ZrTiTa2Co2 [Cmme] (2 + 2 superlattice) was studied in EAM (force field), where its shear modulus (Hill average) equals 38.48 GPa, its Young's modulus (Hill average) equals 106.3 GPa, its Poisson's ratio (Hill average) equals 0.381, its longitudinal speed of sound in a polycrystal equals 4.368 km/s, its transverse speed of sound in a polycrystal equals 1.912 km/s and its elastic Debye temperature equals 253.7 K. Within SevenNet-l3i5 (machine-learned potential), the Fe-Co-Pt compound Fe₃Co₃Pt₂ [Fmmm, no. 69] is found to have a shear modulus (Hill average) of 88.10 GPa, a Young's modulus (Hill average) of 236.1 GPa, a Poisson's ratio (Hill average) of 0.340, a longitudinal speed of sound in a polycrystal of 5.442 km/s, a transverse speed of sound in a polycrystal of 2.679 km/s and an elastic Debye temperature of 386.7 K. Within PET-OMat-S (machine-learned potential), LaRu2GeSi [I4mm] is found to have a shear modulus (Hill average) of 67.33 GPa, a Young's modulus (Hill average) of 170.2 GPa, an elastic constant C11 of 229.1 GPa, an elastic constant C12 of 102.0 GPa, an elastic constant C13 of 72.69 GPa and an elastic constant C33 of 156.3 GPa. Within PET-OMat-S (machine-learned potential), Ir2RhZn [Pmm2] is found to have a shear modulus (Hill average) of 107.6 GPa, a Young's modulus (Hill average) of 279.8 GPa, a Poisson's ratio (Hill average) of 0.300, a longitudinal speed of sound in a polycrystal of 4.841 km/s, a transverse speed of sound in a polycrystal of 2.586 km/s and an elastic Debye temperature of 354.6 K. LiSrAs [P4/nmm] was studied in PET-OMat-S (machine-learned potential), where its shear modulus (Hill average) equals 28.92 GPa, its Young's modulus (Hill average) equals 69.53 GPa, its elastic constant C11 equals 84.51 GPa, its elastic constant C12 equals 15.63 GPa, its elastic constant C13 equals 25.09 GPa and its elastic constant C33 equals 53.81 GPa. Within SevenNet-l3i5 (machine-learned potential), InAsO₂ [R-3m, no. 166] is found to have a shear modulus (Hill average) of 30.88 GPa, a Young's modulus (Hill average) of 87.14 GPa, an elastic constant C11 of 179.2 GPa, an elastic constant C12 of 132.6 GPa, an elastic constant C13 of 146.9 GPa and an elastic constant C33 of 327.7 GPa. Within PET-OMAD-S (machine-learned potential), ordered Zr₀.₅Hf₁.₅AlC [P3m1, no. 156] is found to have a shear modulus (Hill average) of 88.38 GPa, a Young's modulus (Hill average) of 214.4 GPa, an elastic constant C11 of 246.1 GPa, an elastic constant C12 of 69.06 GPa, an elastic constant C13 of 65.92 GPa and an elastic constant C33 of 228.1 GPa. Within PET-OMat-S (machine-learned potential), the Sc-Ti-W-Zn compound Sc₅TiW₂Zn₄ [I4mm, no. 107] is found to have a shear modulus (Hill average) of 33.41 GPa, a Young's modulus (Hill average) of 88.84 GPa, a highest zone-centre vibration of the computed cell of 250.0 cm⁻¹, a Poisson's ratio (Hill average) of 0.329, a longitudinal speed of sound in a polycrystal of 4.400 km/s and a transverse speed of sound in a polycrystal of 2.219 km/s. Within PET-OMat-S (machine-learned potential), the Ta-Rh-Ru-Cu compound TaRhRuCu [F-43m, no. 216] is found to have a shear modulus (Hill average) of 47.92 GPa, a Young's modulus (Hill average) of 133.8 GPa, an elastic constant C11 of 226.2 GPa, an elastic constant C12 of 207.4 GPa, an elastic constant C44 of 118.5 GPa and a Poisson's ratio (Hill average) of 0.396. the iron cobalt boride Fe₃CoB₂ [Fmm2, no. 42] was studied in MACE-MPA-0 (machine-learned potential), where its shear modulus (Hill average) equals 152.1 GPa, its Young's modulus (Hill average) equals 374.9 GPa, its highest zone-centre vibration of the computed cell equals 526.9 cm⁻¹, its energy of mixing from Fe2B and Co2B in the I4/mcm structure equals -12.68 meV/atom, its Poisson's ratio (Hill average) equals 0.232 and its longitudinal speed of sound in a polycrystal equals 7.522 km/s. Within MACE-MPA-0 (machine-learned potential), the W-Pt-Cd compound WPtCd [P4/nmm, no. 129] is found to have a shear modulus (Hill average) of 29.96 GPa, a Young's modulus (Hill average) of 83.91 GPa, an elastic constant C11 of 273.5 GPa, an elastic constant C12 of 111.4 GPa, an elastic constant C13 of 92.92 GPa and an elastic constant C33 of 168.6 GPa. Within PET-OMat-S (machine-learned potential), the vanadium tungsten boride VWB₄ [Immm, no. 71] is found to have a shear modulus (Hill average) of 177.4 GPa, a Young's modulus (Hill average) of 437.2 GPa, a Poisson's ratio (Hill average) of 0.232, a longitudinal speed of sound in a polycrystal of 7.451 km/s, a transverse speed of sound in a polycrystal of 4.401 km/s and an elastic Debye temperature of 714.1 K.